Calculated properties

We ran SevenNet-0 (machine-learned potential) on BaRh2Ga3 (P6/mmm) and found that its conventional cell volume is 118.6 Å³, its number of formula units Z is 1 and its volume per atom is 19.77 Å³.